{"formula": "CaRu2GeAs (100)", "sg": "#107", "case": "6.3 Å thick film", "xc": "vdW-DF3-opt2", "density of states N(E) averaged over approximately EF ± 0.2 eV [states/eV per atom]": 0.797}
{"formula": "Hf4VN4 (100)", "sg": "#87", "case": "13.8 Å thick film", "xc": "HSE06", "density of states N(E) averaged over approximately EF ± 0.2 eV [states/eV per atom]": 0.285}
{"formula": "LaYAgCu (110)", "sg": "#216", "case": "7.6 Å thick film", "xc": "r²SCAN", "density of states N(E) averaged over approximately EF ± 0.2 eV [states/eV per atom]": 0.975}
{"formula": "BAl3N2As2", "sg": "#8", "xc": "GGA-PBEsol", "density of states N(E) averaged over approximately EF ± 0.2 eV [states/eV per atom]": 0.057, "isotropic shear modulus μ (Hill approximation) [GPa]": 63.11, "Hill-averaged Young's modulus [GPa]": 161.6, "Poisson's ratio (Voigt–Reuss–Hill average)": 0.280, "polycrystalline P-wave velocity [km s⁻¹]": 7.166, "transverse acoustic velocity vT in polycrystalline form [km s⁻¹]": 3.960}
{"formula": "CoNi3Sn2", "sg": "P-3m1", "case": "-1.2% biaxial strain in the (0001) plane", "xc": "r2SCAN+rVV10", "density of states N(E) averaged over approximately EF ± 0.2 eV [states/eV per atom]": 0.645}
{"formula": "TaW7", "sg": "#12", "xc": "HSE06", "density of states N(E) averaged over approximately EF ± 0.2 eV [states/eV per atom]": 0.272}
{"formula": "Ti2SSe3", "sg": "Pm", "case": "-1.5% uniaxial strain along [100]", "xc": "LDA", "density of states N(E) averaged over approximately EF ± 0.2 eV [states/eV per atom]": 0.294}
{"formula": "Nb4Mo3Pt", "sg": "#47", "xc": "r²SCAN", "density of states N(E) averaged over approximately EF ± 0.2 eV [states/eV per atom]": 0.646}
{"formula": "TaMoSe2Te2", "sg": "#156", "case": "(0001) in-plane biaxial strain of +0.8%", "xc": "r2SCAN+rVV10", "density of states N(E) averaged over approximately EF ± 0.2 eV [states/eV per atom]": 0.477, "total energy per atom referenced to zero strain [meV atom⁻¹]": 1.699, "average in-plane stress (tensile positive) [GPa]": 1.415}
{"formula": "FeB-type TiSi", "case": "(001) in-plane biaxial strain of -0.5%", "xc": "HSE06", "density of states N(E) averaged over approximately EF ± 0.2 eV [states/eV per atom]": 0.173}
{"formula": "Sr2Ir3Cu", "sg": "#166", "xc": "vdW-DF-cx", "density of states N(E) averaged over approximately EF ± 0.2 eV [states/eV per atom]": 1.020}
{"formula": "BaAuGe3", "sg": "#107", "case": "in the BaIrGe3 lattice", "xc": "r²SCAN", "density of states N(E) averaged over approximately EF ± 0.2 eV [states/eV per atom]": 0.207, "direction-averaged ωp [eV]": 5.140, "ωp (basal plane) [eV]": 6.048, "c-axis unscreened plasma energy [eV]": 2.470, "direction-averaged ρλ [10⁻¹⁶ Ω m²]": 19.35, "product of resistivity and electron mean free path in the ab plane [10⁻¹⁶ Ω m²]": 14.31}
{"formula": "Pt5Pd3", "sg": "#166", "xc": "LDA", "density of states N(E) averaged over approximately EF ± 0.2 eV [states/eV per atom]": 1.888}
{"formula": "TaBSe", "sg": "#166", "xc": "r²SCAN", "density of states N(E) averaged over approximately EF ± 0.2 eV [states/eV per atom]": 0.175}
{"formula": "Zn2Sb", "sg": "#194", "xc": "r²SCAN", "density of states N(E) averaged over approximately EF ± 0.2 eV [states/eV per atom]": 0.337, "direction-averaged ωp [eV]": 7.911, "ωp (basal plane) [eV]": 7.103, "c-axis unscreened plasma energy [eV]": 9.318, "direction-averaged ρλ [10⁻¹⁶ Ω m²]": 9.571, "product of resistivity and electron mean free path in the ab plane [10⁻¹⁶ Ω m²]": 11.81}
{"formula": "MgY3Ga2", "sg": "#123", "xc": "r²SCAN", "density of states N(E) averaged over approximately EF ± 0.2 eV [states/eV per atom]": 0.537, "isotropic shear modulus μ (Hill approximation) [GPa]": 35.63, "Hill-averaged Young's modulus [GPa]": 89.06, "elastic modulus C11 [GPa]": 89.10, "elastic modulus C12 [GPa]": 43.92, "elastic modulus C13 [GPa]": 47.35}